alpha-SnO [P4/nmm], dilute Si solute
functional: r²SCAN+rVV10
remark: it replaces Sn; with a chemical potential of 0.0 eV for the replaced atom
impurity solution energy relative to its pure element: 0.34 eV

W2C [P-31m], dilute Sr solute on W's site
functional: DFT-r2SCAN
remark: with a chemical potential of 0.0 eV for the replaced atom
impurity solution energy relative to its pure element: 3.54 eV

nickel palladium silicide (NiPdSi2) [#11], isolated Sr impurity
functional: DFT-r2SCAN
remark: it replaces Si; with a chemical potential of -0.09 eV for the replaced atom
impurity solution energy relative to its pure element: 1.79 eV

η-AuSn4 [Ccce], dilute Al solute
functional: DFT-r2SCAN
remark: it replaces Sn; with a chemical potential of 0.0 eV for the replaced atom
impurity solution energy relative to its pure element: -0.01 eV

lutetium platinum silicide (LuPt2Si) [#62], isolated Mn impurity
functional: DFT-r2SCAN
remark: it replaces Lu; with a chemical potential of -2.64 eV for the replaced atom
impurity solution energy relative to its pure element: -0.33 eV

Mo-Al compound Mo3Al8 [#12], isolated Sn impurity
functional: DFT-r2SCAN
remark: it replaces Al; with a chemical potential of -0.44 eV for the replaced atom
impurity solution energy relative to its pure element: 0.58 eV

scandium germanide (ScGe) [#63], isolated La impurity
functional: DFT-r2SCAN
remark: it replaces Sc; with a chemical potential of -1.79 eV for the replaced atom
impurity solution energy relative to its pure element: -0.85 eV

Sc4SeS2 [#166], isolated Hf impurity
functional: DFT-r2SCAN
remark: it replaces Sc; with a chemical potential of 0.0 eV for the replaced atom
impurity solution energy relative to its pure element: 0.68 eV

manganese gold antimonide (MnAuSb) [#216], isolated Rh impurity
functional: DFT-r2SCAN
remark: it replaces Au; with a chemical potential of -0.23 eV for the replaced atom
impurity solution energy relative to its pure element: -1.56 eV

chromium niobium sulfide (CrNb4S8) [#194], isolated Co impurity
functional: DFT-r2SCAN
remark: it replaces Cr; with a chemical potential of -2.48 eV for the replaced atom
impurity solution energy relative to its pure element: -1.12 eV

D022 Al3Ti, isolated Mn impurity
functional: DFT-r2SCAN
remark: it replaces Ti; with a chemical potential of -1.72 eV for the replaced atom
impurity solution energy relative to its pure element: -0.68 eV

Ti3AlC [Pm-3m], dilute Ga solute
functional: DFT-r2SCAN
remark: it replaces Al; with a chemical potential of -0.95 eV for the replaced atom
impurity solution energy relative to its pure element: -1.15 eV